r²SCAN+rVV10 predicts that a Ga$_2$O$_3$(01$\bar{1}$2) [R$\bar{3}$c]/HfZrO$_4$(001) [P2$_1$] [ferroelectric hafnia (100)] junction has an interface separation energy of 2.43 J/m², a minimum distance across the interface d$_{min}$ of 1.91 Å and an interface dipole barrier of -0.26 eV.

r²SCAN+rVV10 predicts that Pn-3m Cu2O(111) on Pnma SrZnO2(001) has an interface separation energy of 1.74 J/m², a minimum distance across the interface d$_{min}$ of 1.87 Å and an interface dipole barrier of 1.22 eV.

r²SCAN+rVV10 gives Al(111) grown on Cu2ZnGeS4(103) (remark: this method failed a lab check: work of separation) an interface separation energy of 1.04 J/m².

r²SCAN+rVV10 gives a GeTe(110) [Fm$\bar{3}$m]/InGaAs$_2$(100) [P$\bar{4}$m2] [zincblende (110)] junction an interface separation energy of 0.773 J/m², a minimum distance across the interface d$_{min}$ of 2.71 Å and an interface dipole barrier of -0.0226 eV.

r²SCAN+rVV10 gives an YbSi$_2$(11$\bar{2}$0) [P6/mmm]/InSe(0001) [P$\bar{6}$m2] junction (remark: this method failed a lab check: work of separation) an interface separation energy of 0.49 J/m².

r²SCAN+rVV10 gives a ZnTe(110) [F$\bar{4}$3m]/P$_2$O$_5$(100) [Pnma] junction an interface separation energy of 0.08 J/m², a minimum distance across the interface d$_{min}$ of 2.64 Å and an interface dipole barrier of 0.05 eV.

r²SCAN+rVV10 gives a KLaS$_2$(10$\bar{1}$1) [R$\bar{3}$m]/Sr$_2$Si(001) [Pnma] junction an interface separation energy of 0.66 J/m², a minimum distance across the interface d$_{min}$ of 2.86 Å and an interface dipole barrier of -0.12 eV.

r²SCAN+rVV10 gives a Zr(0001) [P6$_3$/mmc]/Ho(0001) [P6$_3$/mmc] junction an interface separation energy of 2.91 J/m², a minimum distance across the interface d$_{min}$ of 3.02 Å and a contact potential difference Φ(Zr) − Φ(Ho) of 1.06 eV.

r²SCAN+rVV10 predicts that a CaIn$_2$P$_2$(10$\bar{1}$0) [P6$_3$/mmc]/TlSbTe$_2$(10$\bar{1}$1) [R$\bar{3}$m] junction has an interface separation energy of 0.46 J/m², a minimum distance across the interface d$_{min}$ of 2.84 Å and an interface dipole barrier of -0.82 eV.

r²SCAN+rVV10 gives a TiSi$_2$(021) [Cmcm]/RbO(011) [Immm] junction (remark: this method failed a lab check: work of separation) an interface separation energy of 0.50 J/m².

r²SCAN+rVV10 gives a ZnGeAs$_2$(100) [I$\bar{4}$2d]/Ba$_2$HfS$_4$(001) [I4/mmm] junction an interface separation energy of 0.575 J/m², a minimum distance across the interface d$_{min}$ of 2.26 Å and an interface dipole barrier of 1.59 eV.

r²SCAN+rVV10 predicts that P63/m Si3N4(11-20) on P63mc AlN(10-10) has an interface separation energy of 1.78 J/m², a minimum distance across the interface d$_{min}$ of 1.60 Å and an interface dipole barrier of 2.76 eV.

r²SCAN+rVV10 predicts that Fm-3m LiCl(100) on P2/c InNbO4(110), fit 2 has an interface separation energy of 0.632 J/m², a minimum distance across the interface d$_{min}$ of 1.88 Å and an interface dipole barrier of 0.670 eV.

r²SCAN+rVV10 gives a NaCl(100) [Fm$\bar{3}$m]/Sm$_2$O$_2$Se(01$\bar{1}$1) [P$\bar{3}$m1] junction an interface separation energy of 0.640 J/m², a minimum distance across the interface d$_{min}$ of 2.34 Å and an interface dipole barrier of -0.856 eV.

r²SCAN+rVV10 gives Pnnm CrB4(001) on P42/mnm TiO2(101) (remark: this method failed a lab check: work of separation) an interface separation energy of 2.47 J/m².

r²SCAN+rVV10 predicts that a PtGe(101) [Pnma]/SrCuAs(11$\bar{2}$0) [P6$_3$/mmc] junction (remark: this method failed a lab check: work of separation) has an interface separation energy of 1.87 J/m².